First-principles data

RPA@PBEsol run on Ta₂CrCu (Fm-3m) (remark: doubtful: it includes the strain energy of another functional's geometry) finished: formation energy = 0.12 eV/atom
r2SCAN+rVV10 run on VNbW₂C₂ (Pm) finished: formation energy = -0.34 eV/atom
DFT (LDA) run on HfZr₂S₃Se₃ (R3) (remark: doubtful: it includes the strain energy of another functional's geometry) finished: formation energy = -1.51 eV/atom
r2SCAN+U run on perovskite CrPuO₃ finished: formation energy = -3.01 eV/atom